Cu₄CdSrO₆ in Pmm2, #25, +3.6% equibiaxial strain in (001) by r2SCAN -> longest Cd bond length in the first coordination shell 2.522 Å, strain along the (001) plane normal -3.746 %
ordered Cd$_{0.25}$Zn$_{0.75}$Se$_{0.25}$Te$_{0.75}$ in Amm2, no. 38 by r2SCAN -> longest Cd bond length in the first coordination shell 2.809 Å